First-principles data

Calculations on the yttrium aluminum gallium oxide Y<sub>4</sub>Al<sub>3</sub>GaO<sub>12</sub> [P-1, #2] with r²SCAN+rVV10 yield a volume of the conventional unit cell of 206.3 Å³ and a number of atoms in the cell of 20.
With PET-OMAD-S (machine-learned potential), we obtain for Al<sub>5</sub>As<sub>2</sub>P<sub>3</sub> [I-4m2, #119] a unit-cell volume of 427.8 Å³ and a number of formula units Z of 2.
With DFT (PBEsol), we obtain for the niobium nickel silicide NbNiSi [F-43m, #216] a cell volume V of 177.0 Å³ and a number of formula units Z of 4.
With r²SCAN+rVV10, we obtain for Zr2NiSn [P21/m] a volume of the unit cell (Z = 2) of 158.8 Å³.
Calculations on the barium tin telluride BaSn<sub>2</sub>Te<sub>3</sub> [P-3m1, #164] with MS-B86bl yield a unit cell volume of 217.6 Å³ and a number of atoms in the cell of 6.
With EAM (force field), we obtain for intermetallic TiZr [Pmmn, #59] a unit cell volume (4 atoms) of 81.54 Å³.
Calculations on BaRu2S4O2 [C2] with DFT-LDA yield a unit cell volume of 343.5 Å³ and a number of atoms in the cell of 18.
With r2SCAN meta-GGA, we obtain for the vanadium gallium oxide V<sub>3</sub>GaO<sub>8</sub> [Cm, #8] a unit cell volume of 269.1 Å³ and a number of atoms in the cell of 24.
Calculations on intermetallic ZrTaAu [P4/nmm, #129] with SOGGA11 yield a volume of the conventional unit cell (Z = 2) of 116.7 Å³.
With r2SCAN meta-GGA, we obtain for Ti7Mn2 [C2/m] a unit cell volume of 278.0 Å³ and a number of formula units Z of 2.
Calculations on the zirconium molybdenum nitride Zr<sub>3</sub>Mo<sub>3</sub>N<sub>4</sub> [R32, #155] with r2SCAN meta-GGA yield a conventional cell volume (hexagonal axes) of 381.5 Å³ and a number of atoms in the cell of 30.
With r²SCAN+U, we obtain for YMnO2(BO3) [Pmmn] a unit cell volume (16 atoms) of 204.5 Å³ and a volume per atom of 12.78 Å³.
With SevenNet-l3i5 (machine-learned potential), we obtain for Pb<sub>4</sub>Se<sub>3</sub>Te [Cmmm, #65] a unit-cell volume (16 atoms) of 502.1 Å³.
Calculations on cristobalite-type boron arsenate with DFT (PBEsol) yield a cell volume (12 atoms) of 139.3 Å³.
Calculations on intermetallic Ir<sub>7</sub>Pt [Cmmm, #65] with r2SCAN meta-GGA yield a conventional cell volume (Z = 2) of 230.6 Å³.
With r²SCAN+D4+SOC, we obtain for Al<sub>2</sub>BaSe<sub>2</sub>Te<sub>2</sub> [Cccm, #66] a cell volume V of 907.2 Å³ and a number of atoms in the cell of 28.